Crystal & Symmetry & Case & experiment & Functional & Remark & Result \\
\hline
Ba4As2O & I4mm & - & - & r²SCAN and r²SCAN+rVV10 & signs depend on the cell's orientation & 51 component of the linear electro-optic tensor r 8.51 pm/V; 33 component of the linear electro-optic tensor r -5.63 pm/V; 13 component of the linear electro-optic tensor r 3.17 pm/V \\
film of ZnSe (110) [F-43m] on PbTe (110) [Fm-3m] & - & - & - & r²SCAN+rVV10 with HSE06 band edges & - & hole barrier from ZnSe into PbTe -0.907 eV; electron barrier from PbTe into ZnSe 1.05 eV \\
Co2HfGa & P4/mmm & - & - & r2SCAN & - & imaginary dielectric function ε2 (interband only) at 3 eV 19; imaginary dielectric function ε2 (interband only) at 5 eV 12 \\
RaPr2PdO5 & P4/mbm & - & - & r2SCAN & - & valence-band hole effective mass within the ab plane 5.8 m_0; c-axis hole effective mass 2.9 m_0 \\
Ti3VRh12 & P4/mmm & - & - & r2SCAN & - & shear modulus 148 GPa; Young's modulus of elasticity 373 GPa; lateral contraction ratio ν 0.26; density 10.7 g/cm³; bulk modulus −V(∂P/∂V) 259 GPa; universal anisotropy index A^U 0.45 \\
hexagonal lanthanum oxide & P-3m1 & Si–Ge defect pair (Si(La)–Ge(La)) & - & PBE0 & - & pair binding energy for Ge(La)[+] + Si(La)[+] → (Ge(La)–Si(La))[2+] (> 0 is attractive) -0.12 eV; pair binding energy for Ge(La)[-] + Si(La)[+] → (Ge(La)–Si(La))[0] (> 0 is attractive) 0.66 eV; pair binding energy for Ge(La)[3-] + Si(La)[+] → (Ge(La)–Si(La))[2-] (> 0 is attractive) 0.67 eV \\
TaNb6Mo & Cmmm & - & - & r2SCAN & - & mean atomic volume 17.7 Å³ per atom \\
aragonite-type strontium carbonate & - & N atom occupying an O lattice site (N(O)), site 4c at 0.1 0.25 0.59 & - & r²SCAN with HSE06 band edges & further charges may be stable & ZPL of the conduction-band-to-defect transition (initial charge state 0) 3.34 eV; dFC (electron capture, initial charge state 0) 1.29 eV; mean phonon energy ħω for electron capture at q = 0 92 meV; lower bound on the Huang–Rhys factor S for electron capture in charge state 0 14.0; classical NMP barrier (e⁻ capture, initial charge state 0) 0.81 eV; emission maximum assuming radiative electron capture by a center of charge 0 2.05 eV \\
Mg3Ag2Ga4Al2 & P-3m1 & - & - & BEEF-vdW & doubtful: it includes the strain energy of another functional's geometry & E_form -0.03 eV atom⁻¹ \\
B6O (boron suboxide) & R-3m & - & - & r2SCAN & - & αe 0.119; polaron binding energy for electrons 15 meV; conduction-band polaron mass 0.34 m_0; effective LO phonon energy ħω_LO 124 meV \\
2H-tantalum diselenide & - & +2.4% uniaxial strain along [1-100], other dimensions held & unstrained TaSe2 (2H, P63/mmc): band gap = 0 eV (a metal, no gap) & r²SCAN+D3(BJ) & - & calculated band-gap energy 0.00 eV \\
Rb3Mg2PaO6 & C2/m & - & - & r²SCAN shifted to the HSE06 gap & - & index of refraction at 589 nm for light polarized perpendicular to the ab-plane 1.80; nb(589 nm) 1.84; refractive index for 589 nm light polarised parallel to the a-axis 1.84 \\